Calculated properties

| formula | symmetry | theory | result |
|---|---|---|---|
| InCdAsS | R3m | r2SCAN+rVV10 | nearest neighbours (In–S) 2.53 Å; nearest neighbours (Cd–S) 2.59 Å; nearest neighbours (In–As) 2.59 Å |
| AlMo | Pmma | HSE06 | formation energy -0.11 eV/atom |
| CuNiSr2Sb2 | P-6m2 | r2SCAN+rVV10 | shear modulus 33.5 GPa; Young's modulus 84.8 GPa; Poisson ratio 0.26; density 5.91 g/cm³; hydrostatic bulk modulus 57.4 GPa; universal anisotropy index 0.18 |
| C6H11O5N | P1 | r2SCAN+rVV10 | computed band gap 5.29 eV |
| AcScO2S | P4mm | r2SCAN | computed least direct gap with spin-orbit coupling 4.05 eV |
| IrPS | P2_13 | HSE06 | electronic permittivity 11.9; refractive index 3.45; birefringence 0.000; reflectance below the gap 0.303; electronic polarisability 8.52 Å³ per formula unit |
| Ti4YN6 | Cmcm | r2SCAN | magnetic moment 0.00 μB/atom |
| IrRh2FeO8 | Cmmm | r2SCAN+U | states at Fermi level with spin-orbit coupling 0.40 per eV per atom |
| AuZnRbSe2 | Cmme | r2SCAN+rVV10 | mean Bader charge (Rb) 0.83 e; mean Bader charge (Zn) 0.79 e; mean Bader charge (Au) -0.08 e; mean Bader charge (Se) -0.77 e |
| BiSr4NTe | I4mm | r2SCAN+rVV10 | volume 31.4 Å³/atom |
| Rh2SrBaGe2 | P4mm | r2SCAN+rVV10 | reflectance (450 nm) 34 %; reflectance (550 nm) 39 %; reflectance (633 nm) 50 %; reflectance (650 nm) 52 % |
| Ti6Mn23 | Fm-3m | r2SCAN | magnetic moment 0.92 μB/atom |
| Fe3Nb | R-3m | r2SCAN | plasma frequency 2.50 eV; rms Fermi velocity 1.72 ×10⁵ m/s; resistivity times mean free path 15.8 ×10⁻¹⁶ Ω m²; lowest plasma frequency 1.94 eV; highest plasma frequency 2.73 eV; resistivity times mean free path along best axis 13.7 ×10⁻¹⁶ Ω m² |
| NiScSi3 | Cmmm | r2SCAN | mean interband ε2 from 800 to 2500 nm 22 |
| Ru4FeTa3 | Pmmm | r2SCAN | sizes of spin moments (with spin-orbit coupling, Fe) 3.20 μB |
| InLaO3 | P6_3/mmc | r2SCAN | formation energy -2.77 eV/atom |